FeCoF6 [R-3, rhombohedral] / PBE / cell volume (hexagonal axes) 326.6 Å³ / number of atoms in the cell 24
ordered Ga0.5Al0.5 [R-3m, rhombohedral] / r2SCAN / cell volume V (hexagonal axes) 99.22 Å³ / number of atoms in the cell 6
Al2CdS4 [P2_1, monoclinic] / r2SCAN / cell volume (Z = 2) 320.3 Å³
ordered Cr2Al0.5Ga0.5 [Cmmm, orthorhombic] / PET-OMat-S (machine-learned potential) / cell volume V (12 atoms) 151.0 Å³
Hg2NiLa [Cmcm, orthorhombic] / r2SCAN / cell volume V (16 atoms) 344.5 Å³
GaInAsSb [P3m1, trigonal] / LDA / volume of the conventional unit cell 110.8 Å³ / number of formula units Z 1 / volume per atom 27.71 Å³
Be3Zn4Si3O12S [P-43n, cubic] / r2SCAN / volume of the conventional unit cell 531.8 Å³ / number of atoms in the cell 46
Tc2CoCaO6 [Pmc2_1, orthorhombic] / r²SCAN+U / unit cell volume 219.2 Å³ / number of formula units Z 2 / volume per atom 10.96 Å³
Sb2AlP2As [P3m1, trigonal] / PET-MAD-S 1.6 (machine-learned potential) / conventional cell volume 181.7 Å³ / number of formula units Z 1
Ag2MgGeS4 [I-4, tetragonal] / BEEF-vdW / volume of the conventional unit cell 374.5 Å³ / number of atoms in the cell 16 / volume per atom 23.41 Å³
ZnCd2Mg2Te5 [R3m, rhombohedral] / MACE-MPA-0 (machine-learned potential) / unit-cell volume (hexagonal axes, 30 atoms) 814.5 Å³
H-phase AlTi2C / MS2 / conventional cell volume 110.3 Å³ / number of atoms in the cell 8
Bi4Au4Ba [I4/m, tetragonal] / PET-OMat-S (machine-learned potential) / cell volume 539.7 Å³ / number of atoms in the cell 18
W3Pr2O12 [C2/c, monoclinic] / r2SCAN / cell volume V (68 atoms) 1011 Å³
PbGeP2 [I-42d, tetragonal] / LDA / unit cell volume 356.0 Å³ / number of formula units Z 4
Rb3Hg3Cd [C2/m] / r2SCAN / unit-cell volume 1102 Å³ / number of formula units Z 4 / volume per atom 39.37 Å³
Ni3MgLi2H9 [P-3m1, trigonal] / PBEsol / unit cell volume (Z = 1) 102.4 Å³ / volume per atom 6.828 Å³
TaMgO3 [Pm-3m, cubic] / PBEsol / volume of the conventional unit cell (Z = 1) 62.39 Å³ / volume per atom 12.48 Å³
RuPd5Pt3 [Imm2] / r2SCAN (remark: doubtful: the cells may be in different spin or electronic states, so their differences needn't come from the stated change) / unit cell volume (Z = 2) 268.4 Å³
Ag [Fm-3m, cubic] / SCC-DFTB (tight binding) / volume of the unit cell 77.04 Å³ / number of atoms in the cell 4 / volume per atom 19.26 Å³
Cu2Gd4O [I4/mmm, tetragonal] / r2SCAN / unit cell volume 310.5 Å³ / number of formula units Z 2 / volume per atom 22.18 Å³
Cd2FeSbO6 [P21/c] / r2SCAN / unit cell volume (20 atoms) 229.2 Å³
ReScC2 [R-3m, rhombohedral] / r2SCAN / volume of the unit cell (hexagonal axes, 12 atoms) 130.0 Å³ / volume per atom 10.83 Å³
CuRu2Nb [Fm-3m, cubic] / PBEsol / unit cell volume 222.9 Å³ / number of atoms in the cell 16